Formula, Space group, Functional, Result
AuCu2Ni, "I4/mmm, #139", r2SCAN, unit cell volume (Z = 2) 101.6 Å³
Ti2Ni2K2O7, "P-31m, #162", r2SCAN+U, unit cell volume 164.5 Å³; number of atoms in the cell 13
PtPr, "Pnma, #62", LAK, unit cell volume (8 atoms) 207.7 Å³
Sn3ZnO4, "P4mm, #99", rev-vdW-DF2, unit cell volume (Z = 1) 141.4 Å³
ordered In0.8Ga0.2As, "R3m, #160", PBEsol, unit cell volume (hexagonal axes) 813.0 Å³; number of atoms in the cell 30
Ga2NSb, "P3m1, #156", MACE-MPA-0 (machine-learned potential), unit cell volume (8 atoms) 151.6 Å³
FeCaOS, "Cmc21, #36", PBEsol, unit cell volume (16 atoms) 252.9 Å³; volume per atom 15.81 Å³
HgMnTe2, P-4m2, PBE, unit cell volume (Z = 1) 134.0 Å³
Hf4AsC2S, P-6m2, HSE03, unit cell volume 122.5 Å³; number of formula units Z 1
MnFe3Co, Imm2, MEAM (force field), unit cell volume 116.9 Å³; number of atoms in the cell 10
Pb3B3O10N, "Pnma, #62", PBE, unit cell volume 991.4 Å³; number of atoms in the cell 68; volume per atom 14.58 Å³
AlZn2Ti3, "P4/mmm, #123", LDA, unit cell volume 87.54 Å³; number of formula units Z 1
AlYN2, "P3m1, #156", SevenNet-0 (machine-learned potential), unit cell volume 175.7 Å³; number of atoms in the cell 12
Al6Th3H, "P3m1, #156", r2SCAN, unit cell volume (Z = 1) 209.6 Å³
PbHfZn2O6, "R3, #146", SevenNet-0 (machine-learned potential), "unit cell volume (hexagonal axes, Z = 6) 741.0 Å³; volume per atom 12.35 Å³"
Pb3La, "Pm-3m, #221", PBE, unit cell volume (Z = 1) 126.6 Å³